Formula  Symmetry  Case  Method  Remark  Result
cubic Fe(110)/hexagonal Hf(0001)  -  -  r2SCAN+rVV10  -  work of separation (WoS) 4.73 J/m^2; minimum atom–atom distance between film and substrate 2.55 Å; contact potential difference Φ(Fe) − Φ(Hf) 0.470 eV
cubic ScHfPtPd  F-43m  neutral vacancy on the Pt sublattice, relative to the pure elements, supercell of 32 atoms  optB86b-vdW  doubtful: it includes the strain energy of another functional's geometry  formation energy 3.3 eV
SiBr2Cl  C2/m  at 0.5 GPa  HSE06+D3  without LO-TO splitting  top zone-centre optical mode 598 cm⁻¹
orthorhombic HfCrP  Pnma  -  r²SCAN  -  magnetization M 0.0 Bohr magnetons per atom
tetragonal Y4Ru3Ag  P4/mmm  -  r²SCAN  -  ρλ figure of merit along the worst transport axis 16.9 ×10⁻¹⁶ Ω m²
MgPd14Pt  P4/mmm  -  r²SCAN  -  electronic density of states at the Fermi level N(E_F) 1.22 per eV per atom
theta-TaN  P-6m2  N 1s core level, reference: TiN, in space group 225  r²SCAN  -  binding energy with respect to E_F 397.95 eV; core-level shift 0.78 eV; initial-state contribution to the core-level shift 0.36 eV; relaxation contribution to the binding energy shift 0.42 eV
Pnma CaTiO3(010) on Fm-3m MgS(100)  -  -  r2SCAN+rVV10  -  work of separation (WoS) 1.53 J/m^2; minimum atom–atom distance between film and substrate 2.20 Å; dipole-induced potential shift at the interface -2.75 eV
monoclinic Sr3CaHf4O12  Pm  N-on-O substitution, multiplicity 2, Wyckoff letter c, fractional position 0.71, 0.29, 0.69  r2SCAN with HSE06 band edges  further charges may be stable  spectral width of the emission at T = 300 K (e⁻ capture, initial q = 0) 0.68 eV
MgCd2Se3  Cmc21  -  PET-OMat-S (machine-learned potential)  -  formation energy per atom -0.8 eV atom⁻¹
tetragonal Al5AsSb4  I-4m2  -  PBEsol  -  C13 42.80 GPa; C33 83.25 GPa; C44 38.51 GPa; VRH Poisson's ratio 0.273; Vickers hardness H_V from an empirical formula 4.572 GPa; v_L (polycrystal) 4.845 km s⁻¹
orthorhombic La5Si2As2  Cmce  -  r2SCAN+rVV10  -  Fermi-level DOS projected onto La 5d orbitals (per eV per La atom) 1.08; Fermi-level DOS projected onto La 4f orbitals (per eV per La atom) 0.081; Fermi-level DOS projected onto Si 3p orbitals (per eV per Si atom) 0.18; Fermi-level DOS projected onto As 4s orbitals (per eV per As atom) 0.012; Fermi-level DOS projected onto As 4p orbitals (per eV per As atom) 0.083